{"compound": "monoclinic zirconium tantalum aluminum carbide (ZrTa₅Al₃C₃)", "space_group": "Cm, no. 8", "method": "PET-MAD-S 1.6 (machine-learned potential)", "cell volume [Å³]": 353.5, "number of formula units Z": 2}
{"compound": "rhombohedral lithium calcium iron nitride (Li₃CaFeN₃)", "space_group": "R3̄, no. 148", "method": "r²SCAN", "cell volume (hexagonal axes) [Å³]": 519.8, "number of formula units Z": 6}
{"compound": "Li3Ga2AlO6", "space_group": "C2/m", "method": "GGA-PBEsol", "cell volume (Z = 2) [Å³]": 206.0}
{"compound": "monoclinic Ni-Fe compound NiFe", "space_group": "C2/m, no. 12", "method": "EAM (force field)", "cell volume (Z = 2) [Å³]": 44.95}
{"compound": "wurtzite GaN", "space_group": "P6₃mc, no. 186", "method": "LDA", "cell volume [Å³]": 44.89, "number of atoms in the cell": 4, "volume per atom [Å³]": 11.22}
{"compound": "Zr2TaRh", "space_group": "P4/mmm", "method": "r²SCAN", "cell volume [Å³]": 75.72, "number of atoms in the cell": 4}
{"compound": "orthorhombic SnSeTe", "space_group": "I2₁2₁2₁, no. 24", "method": "r²SCAN", "cell volume [Å³]": 440.0, "number of formula units Z": 4}
{"compound": "monoclinic WSi₂O₆", "space_group": "C2/c, no. 15", "method": "r²SCAN+U", "cell volume [Å³]": 444.6, "number of atoms in the cell": 36}